orthorhombic Cu2SiSeTe2 (space group No. 36)
functional: PET-OMAD-S (machine-learned potential)
unit cell volume (24 atoms): 569.0 Å³

monoclinic CsKScBiTe4 (space group No. 10)
functional: AM05
unit cell volume (8 atoms): 289.2 Å³

tetragonal CrIr2Zn (space group No. 123)
functional: vdW-DF-cx
cell volume V: 53.04 Å³
number of formula units Z: 1

orthorhombic BaPbBi2 (space group No. 63)
functional: DFT-r2SCAN
conventional cell volume (16 atoms): 588.6 Å³